Computed values

r2SCAN+U predicts that MnK2Cl2F2 [I4/mmm, tetragonal] has a formation energy per atom of -2.55 eV atom⁻¹. TPSS predicts that ordered Hf0.5Zr0.5CuSn2 [P4mm, tetragonal] (remark: doubtful: it includes the strain energy of another functional's geometry) has a formation energy per atom of -0.32 eV atom⁻¹. r2SCAN+rVV10 predicts that FeIn2SiSe6 [C2/c] has a formation energy per atom of -0.54 eV atom⁻¹. DFT-LDA gives AtBr2Cl [Cmc21, orthorhombic] (remark: doubtful: it relaxed to a cell whose proportions differ from the given one's by over 8%) a formation energy per atom of -0.47 eV atom⁻¹. r2SCAN+rVV10 predicts that Ga2SiS [I-42d, tetragonal] has a formation energy per atom of -0.33 eV atom⁻¹. r2SCAN meta-GGA gives UAgSmO5 [P4/nmm, tetragonal] a formation energy per atom of -2.67 eV atom⁻¹. SCAN+rVV10 gives CdAg2SiSe2Te2 [C2, monoclinic] (remark: doubtful: it includes the strain energy of another functional's geometry) a formation energy per atom of -0.25 eV atom⁻¹. r2SCAN meta-GGA predicts that ScAu3 [I4/mmm] has a formation energy per atom of -0.64 eV atom⁻¹. r2SCAN meta-GGA gives Re2TaTi [P3m1, trigonal] a formation energy per atom of -0.22 eV atom⁻¹. GGA-PBEsol gives Au3AlSbBi [P21/m] a formation energy per atom of -0.14 eV atom⁻¹. r2SCAN+rVV10 predicts that Bi11Ni7CoZrEr10 [P1, triclinic] has a formation energy per atom of -0.77 eV atom⁻¹. HSE06 hybrid DFT predicts that InO2H [Pmn21, orthorhombic] has a formation energy per atom of -1.43 eV atom⁻¹.